Computed values

| Compound | Symmetry | Method | Remark | Total magnetic moment [μB/formula unit] |
|---|---|---|---|---|
| LaGeBi | Cmcm | vdW-DF-cx | - | 0.00 |
| GdO2 | C2/m | r²SCAN | - | 0.00 |
| CoBTe3 | P-3 | r2SCAN+rVV10 | the magnetic order is undecided | 0.99 |
| Sr7Mg16NiO24 | P1 | PBE0 | the magnetic order is undecided | 2.00 |
| MnCr2O4 | I41md | r²SCAN | - | 0.00 |
| KNp2Te6 | Immm | DFT-LDA | doubtful: the k-mesh, or the interpolation on it, may be too coarse; another spin order may be lower | 6.13 |
| K2Sc6Se6S3 | P63/mcm | r²SCAN | - | 0.00 |
| Nb5Te8 | P312 | r2SCAN+rVV10 | - | 0.43 |
| Cs4Cr3Br2Cl10 | Cm | r²SCAN | the magnetic order is undecided | 4.00 |
| Ta4WGe3B | P-31m | GGA-PBE | - | 0.00 |
| Co2CrO5 | Cmcm | r²SCAN | another spin order may be lower | 2.0 |
| FeNiCu2 | P4mm | HSE | - | 3.68 |
| AgP3Se6 | C2 | r2SCAN+D4 | - | 0.00 |
| L12 ScRh3 | - | revPBE+D3 | - | 0.00 |
| RbLiFeO2 | C2/m | PBE+U | - | 0.00 |
| FeCoSi | F-43m | r²SCAN | - | 3.0 |
| Ba3CaCe3ThAs8 | R-3m | r2SCAN+rVV10 | - | 0.00 |
| Hf2GeO2 | P63/mmc | r²SCAN | - | 0.00 |
| GaS | P2/m | r²SCAN | - | 0.00 |
| Ti8O5N3F8 | Pmmm | r²SCAN | - | 0.00 |
| FePt12In3 | P4/mmm | r²SCAN | - | 5.20 |
| CrCl3 | Pm-3m | r²SCAN | other calculations of this phase find no net moment | 3.0 |
| Cu4O | P63/mmc | r²SCAN | the magnetic order is undecided | 0.00 |
| VTe2 | R3m | rev-vdW-DF2 | other calculations of this phase find no net moment | 0.83 |
| Cs5BiMo4O16 | C2/c | r²SCAN | - | 0.00 |
| Sr2CuFeO3Se | P4/nmm | GGA-PBEsol | doubtful: a reported test of magnetic order or of stability may not show what is said of it; other calculations of this phase find no net moment | 4.22 |
| LiInS2 | Pmc21 | HSE06+D3 | - | 0.00 |
| TiRuAl2Si2 | F222 | r²SCAN | the magnetic order is undecided | 0.59 |
| KSmSe2 | R-3m | r2SCAN+rVV10 | 4f moments left out | 0.00 |
| MnInBO5 | C2/c | r2SCAN+U | - | 0.00 |
| KCaPuBr6 | P-31c | r2SCAN+U | - | 5.00 |
| SrAg2 | Imma | r2SCAN+rVV10 | - | 0.00 |